## In<sub>2</sub>ScSe<sub>4</sub> (space group No. 166)
rev-vdW-DF2 results
volume of the unit cell (hexagonal axes): 582.5 Å³
number of atoms in the cell: 21
volume per atom: 27.74 Å³

## CaAl2F8 (space group C2/c)
DFT (r2SCAN) results
volume of the unit cell (44 atoms): 539.4 Å³

## Ni<sub>2</sub>SiGe (space group No. 26)
DFT (PBE) results
volume of the unit cell: 103.8 Å³
number of formula units Z: 2

## alpha-LaS<sub>2</sub>
DFT (r2SCAN) results
volume of the unit cell: 280.4 Å³
number of formula units Z: 4
volume per atom: 23.37 Å³

## V5W4 (space group P-3m1)
hybrid DFT (HSE06) results
volume of the unit cell: 127.8 Å³
number of formula units Z: 1

## Mn<sub>5</sub>Ta<sub>4</sub>Y (space group No. 123)
PET-OMat-S (machine-learned potential) results
volume of the unit cell: 151.5 Å³
number of atoms in the cell: 10
volume per atom: 15.15 Å³

## NbTaN<sub>2</sub> (space group No. 187)
PET-OMat-S (machine-learned potential) results
volume of the unit cell: 44.10 Å³
number of formula units Z: 1

## Sr<sub>2</sub>GeSi<sub>2</sub>O<sub>8</sub> (space group No. 100)
DFT (PBE) results
volume of the unit cell: 357.4 Å³
number of atoms in the cell: 26

## AlAu<sub>3</sub>V (space group No. 2)
DFT (r2SCAN) results
volume of the unit cell (10 atoms): 162.7 Å³

## Mn<sub>2</sub>B<sub>2</sub>Al MAB phase
PET-OMat-S (machine-learned potential) results
volume of the unit cell: 90.43 Å³
number of formula units Z: 2
volume per atom: 9.043 Å³

## Al<sub>3</sub>Ir<sub>2</sub>La (space group No. 191)
DFT-LDA results
volume of the unit cell (6 atoms): 104.5 Å³

## GaAl<sub>3</sub>P<sub>4</sub> (space group No. 38)
DFT (r2SCAN) results
volume of the unit cell: 343.7 Å³
number of formula units Z: 2